Compound  Space group  Case  Theory  Remark  Result
ErPaN2Se  I4mm  -  r2SCAN meta-GGA  -  volume 18.1 Å3/atom
MgSiAsP  I2_12_12_1  -  r2SCAN with HSE06 band edges  -  p-type limit of EF − EV 0.20 eV; n-type Fermi-level limit below the conduction band edge -0.11 eV
Ba3GeS4  P4/mmm  -  HSE06 hybrid DFT  -  volume 30.1 Å3/atom
Sc6SbTe2  Pnma  antimony-121 Mössbauer spectra  r2SCAN meta-GGA  -  δ(Sb) relative to InSb 2.02 mm/s; electric quadrupole interaction parameter eQV_zz for antimony 3.44 mm/s; EFG Vzz (Sb) -7.85 ×10²¹ V/m²; EFG asymmetry parameter η at the Sb site 0.58
CsRb2TlCl4  P2/m  -  r2SCAN meta-GGA  -  volume 37.1 Å3/atom
K4MgBr6  R-3c  -  r2SCAN+rVV10  -  3p orbital population per K atom (occupied states) 6.0; occupied K 3p band center relative to the valence band maximum -11.77 eV; 4p orbital population per Br atom (occupied states) 5.8; occupied Br 4p band center relative to the valence band maximum -0.94 eV
Sm2Ru2O7  Fd-3m  -  r2SCAN meta-GGA  4f levels left out; 4f moments left out  slope of Eg versus pressure -3.1 meV/GPa; calculated derivative of the band gap with respect to ln V 0.63 eV; calculated V(∂Eg^dir/∂V) 0.19 eV; d ln μ/d ln V of the magnetic moment μ 0.45; B 206 GPa
CsRbAg6Te4  C2/m  +1.6% uniaxial strain along [001], other dimensions held  HSE06 hybrid DFT  -  calculated energy band gap 2.77 eV
PtInTe4  C2/m  -  r2SCAN+rVV10  -  ρλ figure of merit along the worst transport axis 27.0 ×10⁻¹⁶ Ω m²
ScNi4Pt  F-43m  -  r2SCAN meta-GGA  -  stiffness coefficient c11 310 GPa; stiffness coefficient c12 134 GPa; stiffness coefficient c44 98.6 GPa
Ho2Nb3Ge4  Pnma  -  r2SCAN meta-GGA  -  4p orbital population per Ge atom (occupied states) 2.9; band center ε_4p − EF of occupied Ge states -2.97 eV
inverse spinel Fe2TiO4  Imma  -  DFT-LDA  in the model cell's axes, which needn't be the real crystal's  elastic constant C11 217 GPa; elastic constant C12 141 GPa; elastic constant C13 133 GPa; elastic constant C33 206 GPa; elastic constant C44 41.5 GPa; elastic constant C66 35.4 GPa